Simulation summary

formula	space group	case	functional	remark	result
baddeleyite-type hafnium(IV) oxide	-	tin-on-hafnium substitution adjacent to an aluminum-on-hafnium substitution (Sn_Hf–Al_Hf)	HSE06 hybrid DFT	-	metastable (-1/-2) charge transition level above the VBM 4.69 eV; metastable (-1/-2) charge transition level below the CBM 1.00 eV; metastable (-2/-3) charge transition level above the VBM 4.24 eV; metastable (-2/-3) charge transition level below the CBM 1.44 eV
gallium monoarsenide	-	nitrogen-on-arsenic substitution adjacent to a boron-on-gallium substitution (N_As–B_Ga)	r2SCAN meta-GGA	-	metastable (0/-1) charge transition level above the VBM 0.74 eV
m-zirconium(IV) oxide	-	gallium-on-zirconium substitution adjacent to a calcium-on-zirconium substitution (Ga_Zr–Ca_Zr)	r2SCAN meta-GGA	the host may rearrange around Ca_Zr–Ga_Zr(-1); a level of Ca_Zr–Ga_Zr may be missing	metastable (-1/-2) charge transition level above the VBM 1.10 eV
indium gallium zinc oxide	P2/m	gallium vacancy adjacent to a tin-on-gallium substitution (V_Ga–Sn_Ga), an ordered alloy	r2SCAN meta-GGA	-	metastable (0/-1) charge transition level above the VBM 0.35 eV; metastable (-1/-2) charge transition level above the VBM 0.73 eV
hafnium zirconate	Pc	oxygen self-interstitial adjacent to an oxygen self-interstitial (O_i–O_i), an ordered alloy	HSE06 hybrid DFT	-	metastable (0/-1) charge transition level above the VBM 2.83 eV; metastable (0/-1) charge transition level below the CBM 2.76 eV; metastable (-1/-2) charge transition level above the VBM 1.63 eV; metastable (-1/-2) charge transition level below the CBM 3.95 eV; metastable (-2/-3) charge transition level above the VBM 2.64 eV; metastable (-2/-3) charge transition level below the CBM 2.94 eV
β-trisilicon tetranitride	-	carbon-on-silicon substitution (C_Si)	r2SCAN meta-GGA	-	metastable (0/-1) charge transition level above the VBM 3.55 eV; metastable (-1/-2) charge transition level above the VBM 3.63 eV; metastable (-2/-3) charge transition level above the VBM 4.66 eV
tetragonal germanium(IV) oxide	-	silicon-on-germanium substitution adjacent to a nitrogen-on-oxygen substitution (Si_Ge–N_O)	HSE06 hybrid DFT	N_O–Si_Ge(+4) has rearranged away from the named sites	metastable (+4/+3) charge transition level above the VBM 0.80 eV; metastable (+4/+3) charge transition level below the CBM 2.94 eV
gallium(III) antimonide	-	interstitial hydrogen atom (H_i)	r2SCAN meta-GGA	the host may rearrange around H_i(-1)	metastable (0/-1) charge transition level above the VBM 0.05 eV
bixbyite diindium trioxide	Ia-3	molybdenum-on-indium substitution adjacent to a carbon-on-oxygen substitution (Mo_In–C_O)	HSE06 hybrid DFT	C_O–Mo_In(+6) has rearranged away from the named sites; C_O–Mo_In(+6) may not be converged; the host may rearrange around C_O–Mo_In(+6); a level of C_O–Mo_In may be missing	metastable (+7/+6) charge transition level above the VBM 0.35 eV; metastable (+7/+6) charge transition level below the CBM 2.25 eV; metastable (+6/+5) charge transition level above the VBM 1.56 eV; metastable (+6/+5) charge transition level below the CBM 1.04 eV
zircon-type hafnium(IV) silicate	-	interstitial hydrogen atom adjacent to an oxygen vacancy (H_i–V_O)	r2SCAN meta-GGA	-	metastable (+3/+2) charge transition level above the VBM 2.84 eV; metastable (0/-1) charge transition level above the VBM 4.34 eV
zirconium(IV) silicate	I41/amd	interstitial hydrogen atom adjacent to a phosphorus-on-silicon substitution (H_i–P_Si)	HSE06 hybrid DFT	-	metastable (-1/-2) charge transition level above the VBM 5.49 eV; metastable (-1/-2) charge transition level below the CBM 0.96 eV
α-quartz silicon(IV) oxide	-	nitrogen-on-oxygen substitution adjacent to an arsenic-on-silicon substitution (N_O–As_Si)	r2SCAN meta-GGA	-	metastable (0/-1) charge transition level above the VBM 5.34 eV